Compound, Symmetry, Theory, Volume of the unit cell [Å³], Number of atoms in the cell, Volume per atom [Å³]
cubic Ti3In, Pm-3m, r2SCAN-L, 71.82, 4, 17.96